Calculated properties

rVV10 predicts that trigonal Zr3S5Te (P3m1) (+1.5% uniaxial strain along [11-20]) has a lowest optical-branch frequency at the BZ center (negative for an imaginary mode) of 21.52 1/cm.

PBEsol gives tetragonal CuAuBaGe2 (I-4m2) a lowest optical-branch frequency at the BZ center (negative for an imaginary mode) of 16.02 1/cm.

MACE-MPA-0 (machine-learned potential) predicts that rhombohedral ScTlF6 (R-3) (at 5 GPa) has a lowest optical-branch frequency at the BZ center (negative for an imaginary mode) of 74.28 1/cm.

HISS gives Sr2Mg3O5 (Immm) a lowest optical-branch frequency at the BZ center (negative for an imaginary mode) of -92.06 1/cm.

MACE-MPA-0 (machine-learned potential) predicts that cubic Fe3Ge (Fm-3m) (+3% biaxial strain in the (110) plane) has a lowest optical-branch frequency at the BZ center (negative for an imaginary mode) of 170.8 1/cm.

PBEsol gives tetragonal CuNiNb (I4mm) a lowest optical-branch frequency at the BZ center (negative for an imaginary mode) of 163.1 1/cm.

r2SCAN gives tetragonal magnesium indium telluride (I-42m) a lowest optical-branch frequency at the BZ center (negative for an imaginary mode) of 50.26 1/cm.

PBEsol predicts that Ta2CrMn2Re (C2/m) has a lowest optical-branch frequency at the BZ center (negative for an imaginary mode) of 105.8 1/cm.

PBEsol predicts that orthorhombic Ca4NPTe (Cmcm) has a lowest optical-branch frequency at the BZ center (negative for an imaginary mode) of -28.67 1/cm.

r2SCAN gives cubic PdRuAl2 (Fm-3m) a lowest optical-branch frequency at the BZ center (negative for an imaginary mode) of 194.3 1/cm.

SevenNet-l3i5 (machine-learned potential) gives Heusler SnCo2Mn (+3% uniaxial strain along [110], other dimensions held) a lowest optical-branch frequency at the BZ center (negative for an imaginary mode) of 95.00 1/cm.

r2SCAN gives orthorhombic Al2GaScN4 (Cmmm) (+1.5% uniaxial strain along [100]) a lowest optical-branch frequency at the BZ center (negative for an imaginary mode) of 168.9 1/cm.